{"compound": "LaHf₂Rh₂", "space_group": "I4/mmm", "method": "r²SCAN", "states at Fermi level with spin-orbit coupling [per eV per atom]": 0.84, "cohesive energy with spin-orbit coupling [eV/atom]": 6.00}
{"compound": "Eu₂RhIr₃", "space_group": "R3̄m", "method": "r²SCAN", "states at Fermi level with spin-orbit coupling [per eV per atom]": 1.59}
{"compound": "Hf4C2AsSe", "space_group": "P-6m2", "method": "r²SCAN", "states at Fermi level with spin-orbit coupling [per eV per atom]": 0.31}
{"compound": "Th₆Si₂PTe₃", "space_group": "C2/m", "method": "r²SCAN+rVV10", "states at Fermi level with spin-orbit coupling [per eV per atom]": 0.55}
{"compound": "AcCdSi", "space_group": "Imma", "method": "r²SCAN", "states at Fermi level with spin-orbit coupling [per eV per atom]": 0.51}
{"compound": "Ta₃VMo₄", "space_group": "P4/mmm", "method": "r²SCAN", "states at Fermi level with spin-orbit coupling [per eV per atom]": 0.63}
{"compound": "Sr3RhSn3", "space_group": "C2/m", "method": "r²SCAN", "states at Fermi level with spin-orbit coupling [per eV per atom]": 0.52}
{"compound": "Y₅PtAg₄", "space_group": "P4/mmm", "method": "r²SCAN", "states at Fermi level with spin-orbit coupling [per eV per atom]": 0.60}
{"compound": "Pt₅Cu₅B₂", "space_group": "F4̄3m", "method": "r²SCAN", "states at Fermi level with spin-orbit coupling [per eV per atom]": 0.33, "cohesive energy with spin-orbit coupling [eV/atom]": 4.99}
{"compound": "Cu6AlSn", "space_group": "Pmm2", "method": "r²SCAN", "states at Fermi level with spin-orbit coupling [per eV per atom]": 0.29}
{"compound": "NiCo₃Te₈", "space_group": "C2/m", "method": "r²SCAN+rVV10", "states at Fermi level with spin-orbit coupling [per eV per atom]": 0.38}
{"compound": "YPd₁₂Bi₃", "space_group": "P4/mmm", "method": "r²SCAN", "states at Fermi level with spin-orbit coupling [per eV per atom]": 0.49}
{"compound": "Sr3Pd4Bi2Sb2", "space_group": "P-3m1", "method": "r²SCAN+rVV10", "states at Fermi level with spin-orbit coupling [per eV per atom]": 0.40}
{"compound": "TbPtSn", "space_group": "Pnma", "method": "r²SCAN", "states at Fermi level with spin-orbit coupling [per eV per atom]": 0.47}
{"compound": "La12ScSn3", "space_group": "P4/mmm", "method": "r²SCAN", "states at Fermi level with spin-orbit coupling [per eV per atom]": 1.19}
{"compound": "ThSc₂", "space_group": "R3̄m", "method": "r²SCAN", "states at Fermi level with spin-orbit coupling [per eV per atom]": 1.39}